Simulation summary

Calculations on InMg3Ba4 (space group P4/mmm) with r2SCAN yield a B_0 of 18 GPa.

Calculations on La2TlSbO7 (space group Imma) with HSE06 yield a calculated smallest direct gap of 2.78 eV, a calculated energy gap including spin-orbit interaction of 2.77 eV and a calculated minimum vertical band gap in the presence of SOC of 2.77 eV.

With r2SCAN+rVV10, we obtain for VTaSe3 (space group C2/m) a V-projected spin moment magnitude from a calculation with spin-orbit coupling of 1.37 μ_B.

Calculations on Mg on Hf's site next to S on O's site in monoclinic HfO2 (space group P21/c) with HSE06 (remark: shallow levels aren't counted) yield a minimum stable charge of -2 e.